First-principles data

1. silver selenite (P2_1/c, no. 14): DD-RSH-CAM with spin-orbit coupling offset of the lowest direct gap above the band gap calculated with DD-RSH-CAM 0.12 eV
2. Sc2Se4Zn spinel: DD-RSH-CAM with spin-orbit coupling offset of the lowest direct gap above the band gap calculated with DD-RSH-CAM 0.00 eV
3. indium monoselenide (Pnma, no. 62): DD-RSH-CAM with spin-orbit coupling offset of the lowest direct gap above the band gap calculated with DD-RSH-CAM 0.13 eV
4. AsCdK (P4/nmm, no. 129): DD-RSH-CAM with spin-orbit coupling offset of the lowest direct gap above the band gap calculated with DD-RSH-CAM 0.02 eV